Simulation summary

At the r2SCAN level, NiOSSr [P4/nmm] shows an energy above the ground-state hull of 210 meV per atom, a cohesive energy of 4.68 eV atom⁻¹ and a ρ of 4.69 g/cm3.
According to r2SCAN+rVV10, Tl4PaS4 [C2/m] has an energy above the ground-state hull of 0.0 meV per atom, a cohesive energy of 4.15 eV atom⁻¹, a ρ of 7.73 g/cm3 and a heat of formation with spin-orbit effects included of -0.912 eV atom⁻¹.